DFT results

r²SCAN with HSE06 band edges gives a Dy-on-Sr antisite in Sr2DyNbO6 (space group P21/c) (remark: further charges may be stable) a non-4f unpaired-electron count for net charge +1 of 0.00 and a non-4f unpaired-electron count for net charge 0 of 1.

r²SCAN+rVV10 with HSE06 band edges gives a Fe dopant on a Dy site in RbDyS2 (space group R-3m) a non-4f unpaired-electron count for net charge +2 of 3, a non-4f unpaired-electron count for net charge +1 of 4, a non-4f unpaired-electron count for net charge 0 of 5 and a non-4f unpaired-electron count for net charge -1 of 4.

r²SCAN with HSE06 band edges predicts that a Ho dopant on a Bi site in BiMg2O2(PO4) (space group Pnma) has a non-4f unpaired-electron count for net charge +2 of 0.00, a non-4f unpaired-electron count for net charge +1 of 1 and a non-4f unpaired-electron count for net charge 0 of 0.00.

r²SCAN with HSE06 band edges gives a Ce dopant on a Sm site in Sm(SeO3)Cl (space group Pnma) a non-4f unpaired-electron count for net charge +1 of 0.00, a non-4f unpaired-electron count for net charge 0 of 1, a non-4f unpaired-electron count for net charge -2 of 1 and a non-4f unpaired-electron count for net charge -3 of 0.00.